HfZrCoNi3Si4 (space group P2) / PBEsol / volume of the unit cell 132.6 Å³ / number of atoms in the cell 10
Ta6Al7 (space group R-3m, No. 166) / PET-OMat-S (machine-learned potential) / unit-cell volume (hexagonal axes, 39 atoms) 636.3 Å³